First-principles data

r²SCAN+rVV10 gives AgVICl₆ [P1] a magnetic moment per atom of 0.11 μB/atom.
r2SCAN predicts that C₁₄H₁₄N₄O₄ [P-1] (remark: doubtful) has a me* of 4.15 mₑ.
r²SCAN+rVV10 gives the (001) surface plane of PbSeO₃ (lead selenite) [P2₁/m] a specific surface energy of 0.32 J/m2.
r2SCAN predicts that CaBi2O4 [C2/c] has a stiffness coefficient c44 of 24.0 GPa, a stiffness coefficient c55 of 28.9 GPa, a stiffness coefficient c66 of 22.3 GPa, a stiffness coefficient c15 of 11.1 GPa, a stiffness coefficient c25 of -0.8 GPa and a stiffness coefficient c35 of 14.8 GPa.
r2SCAN predicts that Zr₂RuGe₂ (100) [P4/mbm] (9.7 Å film) has an average nearest-neighbor distance of 2.619 Å, a slab thickness d between the centres of the outermost atoms of 8.838 Å and a shortest interatomic distance of 2.476 Å.
r²SCAN+rVV10 shifted to the HSE06 gap predicts that C7H11N3O3 [P-1] has a long-wavelength refractive index of 1.88, a high-frequency dielectric constant ε∞ of 3.53, a refractive index at 589 nm of 2.08, a zero-frequency electronic birefringence Δn(0) of 0.693, a birefringence at a wavelength of 589 nm of 1.049 and a V-number of 3.1.
r2SCAN predicts that Ti₄AlCO₂ [P6₃/mmc] has a nearest-neighbour bond length d(Ti–C) of 2.08 Å, a nearest-neighbour bond length d(Ti–O) of 2.16 Å and a nearest-neighbour bond length d(Ti–Al) of 2.77 Å.
r2SCAN gives Ca₂BiNbO₆ [Cmc2₁] a VB1–VB2 splitting of 0.50 eV.
r2SCAN predicts that Pd₄Pt₅Al₄ [I4/m] has a nearest-neighbour bond length d(Pt–Al) of 2.52 Å and a nearest-neighbour bond length d(Pd–Al) of 2.55 Å.
HSE06 with r²SCAN's spin-orbit shift gives a bilayer with MgBr₂ on top of arsenene a theoretical bandgap of arsenene of 2.12 eV and a theoretical bandgap of MgBr₂ of 5.90 eV.
HSE06 gives RbK₄Np₃O₁₂ [Im-3m] a theoretical direct band gap of 2.87 eV.
r²SCAN+rVV10 predicts that HgInSeI [P3m1] has an E_above_hull of 20 meV atom⁻¹, a cohesive energy per atom of 2.36 eV atom⁻¹, a density of 6.64 g cm⁻³ and a ΔHf (incl. SOC) of -0.473 eV atom⁻¹.